Formula	Space group	Theory	Unit cell volume (16 atoms) [Å³]	Volume per atom [Å³]
Mg3HgO2S2	C2	GGA-PBEsol	278.6	17.41